Calculated properties

Within r2SCAN+rVV10, ZrCr2AlC2 (space group P6_3/mmc) is found to have a cell volume of 149.1 Å³, a number of formula units Z of 2 and a volume per atom of 12.42 Å³.
VNb3 (space group P4/mmm) was studied in HSE06, where its cell volume equals 66.91 Å³, its number of atoms in the cell equals 4 and its volume per atom equals 16.73 Å³.
Ca3SeO6 (space group R-3) was studied in MACE-MPA-0 (machine-learned potential), where its cell volume (hexagonal axes) equals 381.1 Å³ and its number of formula units Z equals 3.
Within HSE06, V6Nb (space group R-3) is found to have a cell volume (hexagonal axes) of 289.9 Å³ and a number of atoms in the cell of 21.
Ag2ZnSnS2Te2 (space group Fmm2) was studied in PET-OMAD-S (machine-learned potential), where its cell volume (32 atoms) equals 846.1 Å³.
Within r2SCAN+rVV10, La3Pd3Bi4 (space group I-43d) is found to have a cell volume (Z = 4) of 1050 Å³ and a volume per atom of 26.25 Å³.
CsRbLi4I6 (space group C2/m) was studied in r2SCAN, where its cell volume (Z = 2) equals 880.4 Å³.
Within HISS+SOC, AgCu2VSe4 (space group P-42m) is found to have a cell volume (Z = 1) of 200.4 Å³ and a volume per atom of 25.05 Å³.
w-BN (space group P63mc) was studied in rev-vdW-DF2, where its cell volume equals 23.75 Å³ and its number of formula units Z equals 2.
Within WC, B1 scandium nitride is found to have a cell volume of 89.12 Å³ and a number of atoms in the cell of 8.
Within r2SCAN+U, Ag2NiGeO4 (space group P2/m) is found to have a cell volume (Z = 1) of 94.88 Å³.
Within MACE-MPA-0 (machine-learned potential), La3SnC2 (space group I4/mmm) is found to have a cell volume (12 atoms) of 281.4 Å³.